Simulation summary

* beta-molybdenum monoboride in Cmcm: HISS softest optical mode frequency at q = 0 (negative if unstable) 213.4 1/cm
* rhombohedral Zn2HfTiO6 in R3: hybrid DFT (HSE06) softest optical mode frequency at q = 0 (negative if unstable) 100.4 1/cm
* Heusler ScCu2In in Fm-3m, +2% biaxial strain in the (001) plane: hybrid DFT (HSE06) softest optical mode frequency at q = 0 (negative if unstable) 111.2 1/cm
* tetragonal CdSiN2 in I-42d, +2.4% isotropic strain within the (001) plane: hybrid DFT (HSE06) softest optical mode frequency at q = 0 (negative if unstable) 123.8 1/cm
* Bi2AlO4F in C2/m: DFT (r2SCAN) softest optical mode frequency at q = 0 (negative if unstable) 40.85 1/cm, ε_∞ (isotropic average) 4.286, n_avg (long-wavelength limit, mean over directions) 2.070
* rhombohedral RaAl2Br6 in R3, cell parameters taken from RaGa2Br6: rVV10 softest optical mode frequency at q = 0 (negative if unstable) 26.38 1/cm
* rhombohedral Sn2AlTaO6 in R-3: DFT (PBEsol) softest optical mode frequency at q = 0 (negative if unstable) -100.7 1/cm, ε_∞ (isotropic average) 7.386, n_avg (long-wavelength limit, mean over directions) 2.718
* tetragonal SrMg2Bi2 in I4/mmm, -2% isotropic strain within the (001) plane: SevenNet-l3i5+D3(BJ) (machine-learned potential) softest optical mode frequency at q = 0 (negative if unstable) 35.10 1/cm
* In3AlS6 in Cm, at 4 GPa: rVV10 softest optical mode frequency at q = 0 (negative if unstable) -36.97 1/cm
* Na2SrSnBr6 in R3: DFT (r2SCAN) softest optical mode frequency at q = 0 (negative if unstable) 45.61 1/cm, ε_∞ (isotropic average) 3.351, n_avg (long-wavelength limit, mean over directions) 1.831, Δn (n_e − n_o) -0.007
* rhombohedral RbYSeTe in R3m: PET-MAD-S 1.6 (machine-learned potential) softest optical mode frequency at q = 0 (negative if unstable) 71.11 1/cm, directionally averaged lattice thermal conductivity κ_L at 300 K 2.594 W m⁻¹ K⁻¹, basal-plane (⊥ c) lattice thermal conductivity at T = 300 K 3.019 W m⁻¹ K⁻¹, κ_ph ∥ c at 300 K 1.742 W m⁻¹ K⁻¹, mean κ_lat of the monoisotopic crystal at T = 300 K 2.624 W m⁻¹ K⁻¹
* tetragonal RbNaPo in P4/nmm: PET-MAD-S 1.6 (machine-learned potential) softest optical mode frequency at q = 0 (negative if unstable) 42.16 1/cm